Calculated properties

r2SCAN+U run on ZnNiTiO4 [Imma] finished: ΔE to next VB (same spin) = 0.05 eV
r2SCAN+rVV10 run on Ir(HF2)F4 [C2/m, #12] finished: ΔE to next VB (same spin) = 0.41 eV
r2SCAN run on Sr6Pt(CN2)2N3 [P21212] finished: ΔE to next VB (same spin) = 0.00 eV
r2SCAN+rVV10 run on Ba10Bi3Sb3 [P-62m, #189] finished: ΔE to next VB (same spin) = 0.00 eV